* Ni12Ga3Si [P4/mmm]: DFT-r2SCAN volume of the unit cell (Z = 1) 174.6 Å³, volume per atom 10.91 Å³
* GaNbO4 [C2/m, monoclinic]: r2SCAN+rVV10 volume of the unit cell (Z = 4) 296.7 Å³
* Ta4Mo3 [C2/m, monoclinic]: DFT-PBEsol volume of the unit cell 231.4 Å³, number of formula units Z 2
* Mg2STe [P3m1, trigonal]: DFT-HSE06 volume of the unit cell 222.6 Å³, number of formula units Z 2, volume per atom 27.83 Å³
* MgSn3N4 [Pm-3m, cubic]: DFT-HSE06 volume of the unit cell 101.0 Å³, number of formula units Z 1, volume per atom 12.62 Å³
* Ba4Bi2CdZnO12 [R-3m, rhombohedral]: r2SCAN+rVV10 volume of the unit cell (hexagonal axes) 877.2 Å³, number of formula units Z 3, volume per atom 14.62 Å³
* HfSi5N8 [R-3m, rhombohedral]: DFT-PBEsol volume of the unit cell (hexagonal axes) 384.8 Å³, number of atoms in the cell 42
* IrVO4 [P21212, orthorhombic]: DFT-r2SCAN volume of the unit cell 118.3 Å³, number of atoms in the cell 12
* SrAu3Ga2 [P6/mmm, hexagonal]: DFT-PBEsol volume of the unit cell 121.0 Å³, number of formula units Z 1
* CeNpAsO [P21, monoclinic]: r2SCAN+rVV10 volume of the unit cell (8 atoms) 191.7 Å³, volume per atom 23.96 Å³
* ScRhCd4 [F-43m]: mBEEF volume of the unit cell (24 atoms) 464.3 Å³
* TiV2NbO8 [Cmmm, orthorhombic]: DFT-PBEsol volume of the unit cell 249.8 Å³, number of atoms in the cell 24, volume per atom 10.41 Å³
* Hg3P2 [Pn-3m, cubic]: DFT (LDA) volume of the unit cell 236.1 Å³, number of formula units Z 2
* LuGaAl2O6 [R3, rhombohedral]: DFT-PBEsol volume of the unit cell (hexagonal axes, 30 atoms) 301.6 Å³
* Rb2SeF6 [Fm-3m]: DFT (LDA) volume of the unit cell 546.7 Å³, number of atoms in the cell 36
* CdFeF4 [P21/c, monoclinic]: r2SCAN+U volume of the unit cell (12 atoms) 163.3 Å³, volume per atom 13.61 Å³
* Nb2AlC [R3m]: OFR2 volume of the unit cell (hexagonal axes) 172.5 Å³, number of atoms in the cell 12
* Ga2Se3 [C2/m, monoclinic]: rVV10 volume of the unit cell (20 atoms) 517.7 Å³, volume per atom 25.89 Å³
* TaNbN2 [Pmm2, orthorhombic]: DFT-PBE volume of the unit cell 43.82 Å³, number of atoms in the cell 4, volume per atom 10.96 Å³
* LaLuO3 [P3m1, trigonal]: MACE-MPA-0 (machine-learned potential) volume of the unit cell 73.37 Å³, number of atoms in the cell 5
* HfSiO4 [I41md, tetragonal]: DFT-r2SCAN volume of the unit cell 242.8 Å³, number of atoms in the cell 24
* Ti3Cu [Pm-3n, cubic]: EAM (force field) volume of the unit cell (8 atoms) 131.7 Å³, volume per atom 16.46 Å³
* LiMnPO4·6H2O [R3c]: r2SCAN+U+rVV10 volume of the unit cell (hexagonal axes) 1233 Å³, number of atoms in the cell 150, volume per atom 8.220 Å³
* Sc3BSn [Pm-3m, cubic]: DFT-PBEsol volume of the unit cell 97.62 Å³, number of atoms in the cell 5